{"compound": "K2Au2SnS4", "space_group": "P-1", "system": "S vacancy, site 2i at 0.21 0.5 0.26, in the growth that favours it most", "method": "r²SCAN+rVV10 with HSE06 band edges", "remark": "further charges may be stable", "formation energy with Fermi level in mid gap [eV]": 1.07}
{"compound": "schafarzikite-type MgSb2O4", "system": "H interstitial defect (H_i), at the allowed chemical potentials that minimize its formation energy", "method": "r²SCAN with HSE06 band edges", "formation energy with Fermi level in mid gap [eV]": 0.74}
{"compound": "Cd4Te3Se", "space_group": "No. 25", "system": "N at the Se position (N_Se), at the allowed chemical potentials that minimize its formation energy", "method": "r²SCAN+rVV10 with HSE06 band edges", "formation energy with Fermi level in mid gap [eV]": 2.79}
{"compound": "IrSbAs", "space_group": "No. 14", "system": "N at the As position (N_As), at the allowed chemical potentials that minimize its formation energy", "method": "r²SCAN with HSE06 band edges", "remark": "further charges may be stable", "formation energy with Fermi level in mid gap [eV]": 3.46}
{"compound": "cadmium zinc selenide CdZn4Se5", "space_group": "No. 119", "system": "Se interstitial (Se_i), at the allowed chemical potentials that minimize its formation energy", "method": "r²SCAN with HSE06 band edges", "formation energy with Fermi level in mid gap [eV]": 1.62}
{"compound": "skutterudite cobalt triarsenide", "space_group": "No. 204", "system": "Sn at the As position (Sn_As), at the allowed chemical potentials that minimize its formation energy", "method": "r²SCAN with HSE06 band edges", "formation energy with Fermi level in mid gap [eV]": 0.04}
{"compound": "ZrGeTe4", "space_group": "Cmc21", "system": "Ge vacancy, in the growth that favours it most", "method": "r²SCAN+rVV10 with HSE06 band edges", "formation energy with Fermi level in mid gap [eV]": 1.19}
{"compound": "lanthanum fluoride selenide", "space_group": "No. 194", "system": "H interstitial defect (H_i), at the allowed chemical potentials that minimize its formation energy", "method": "r²SCAN with HSE06 band edges", "formation energy with Fermi level in mid gap [eV]": 1.60}
{"compound": "K2UO4", "space_group": "I4/mmm", "system": "K vacancy, in the growth that favours it most", "method": "r²SCAN with HSE06 band edges", "formation energy with Fermi level in mid gap [eV]": 0.76}
{"compound": "AgMoO2(PO4)", "space_group": "No. 14", "system": "Cr at the Mo position (Cr_Mo), 4e site at (0.14, 0.1, 0.89), most favorable growth conditions for the defect", "method": "r²SCAN with HSE06 band edges", "remark": "further charges may be stable", "formation energy with Fermi level in mid gap [eV]": 1.91}
{"compound": "copper magnesium tin sulfide", "space_group": "No. 121", "system": "antisite Mg on the Sn sublattice (Mg_Sn), at the allowed chemical potentials that minimize its formation energy", "method": "r²SCAN with HSE06 band edges", "remark": "further charges may be stable", "formation energy with Fermi level in mid gap [eV]": 1.81}
{"compound": "zinc-blende beryllium selenide", "system": "Se vacancy defect (v_Se), at the allowed chemical potentials that minimize its formation energy", "method": "r²SCAN with HSE06 band edges", "formation energy with Fermi level in mid gap [eV]": 3.19}
{"compound": "Y2ScInS6", "space_group": "R3", "system": "In vacancy, in the growth that favours it most", "method": "r²SCAN with HSE06 band edges", "remark": "further charges may be stable", "formation energy with Fermi level in mid gap [eV]": 2.07}
{"compound": "sodium silver fluoride Na4AgF5", "space_group": "No. 71", "system": "S at the F position (S_F), defect at 2d (0.5, 0, 0.5), synthesis conditions under which it forms most readily", "method": "r²SCAN with HSE06 band edges", "remark": "further charges may be stable", "formation energy with Fermi level in mid gap [eV]": 3.89}
{"compound": "AgGaSiS4", "space_group": "No. 82", "system": "Ga vacancy defect (v_Ga), at the allowed chemical potentials that minimize its formation energy", "method": "r²SCAN with HSE06 band edges", "remark": "further charges may be stable", "formation energy with Fermi level in mid gap [eV]": 1.89}
{"compound": "olivine-type Mg2SiSe4", "system": "N at the Se position (N_Se), 4c position, (x, y, z) = (0.07, 0.25, 0.74), growth chemical potentials minimizing the defect's E_form", "method": "r²SCAN with HSE06 band edges", "remark": "further charges may be stable", "formation energy with Fermi level in mid gap [eV]": 1.85}
{"compound": "Cu4CdZnSn2S8", "space_group": "No. 111", "system": "Fe at the Sn position (Fe_Sn), defect at 1d (0.5, 0.5, 0), synthesis conditions under which it forms most readily", "method": "r²SCAN with HSE06 band edges", "remark": "further charges may be stable", "formation energy with Fermi level in mid gap [eV]": 0.69}
{"compound": "akimotoite (magnesium metasilicate)", "space_group": "No. 148", "system": "Li at the Mg position (Li_Mg), at the allowed chemical potentials that minimize its formation energy", "method": "r²SCAN with HSE06 band edges", "remark": "further charges may be stable", "formation energy with Fermi level in mid gap [eV]": -0.98}
{"compound": "rubidium selenide Rb2Se2", "space_group": "No. 189", "system": "As at the Se position (As_Se), Wyckoff position 4h (1/3, 2/3, 0.2), at the chemical potential limit that most favours the defect", "method": "r²SCAN+rVV10 with HSE06 band edges", "formation energy with Fermi level in mid gap [eV]": 2.01}
{"compound": "pyrochlore lanthanum hafnate", "system": "La vacancy defect (v_La), at the allowed chemical potentials that minimize its formation energy", "method": "r²SCAN with HSE06 band edges", "formation energy with Fermi level in mid gap [eV]": -0.40}
{"compound": "Cd3ZnTe4", "space_group": "I-42m", "system": "interstitial Cd, in the growth that favours it most", "method": "r²SCAN+rVV10 with HSE06 band edges", "remark": "further charges may be stable", "formation energy with Fermi level in mid gap [eV]": 1.38}
{"compound": "copper mercury indium sulfide Cu2HgIn2S5", "space_group": "No. 8", "system": "S vacancy defect (v_S), Wyck. 2a, frac. coords. 0.5 0 0.79, most defect-favoring growth limit", "method": "r²SCAN with HSE06 band edges", "formation energy with Fermi level in mid gap [eV]": 1.13}
{"compound": "In2S3", "space_group": "R-3c", "system": "S vacancy, in the growth that favours it most", "method": "r²SCAN with HSE06 band edges", "formation energy with Fermi level in mid gap [eV]": -0.38}
{"compound": "ErMoO4F", "space_group": "No. 14", "system": "Mg at the Er position (Mg_Er), at the allowed chemical potentials that minimize its formation energy", "method": "r²SCAN with HSE06 band edges", "remark": "further charges may be stable", "formation energy with Fermi level in mid gap [eV]": 1.40}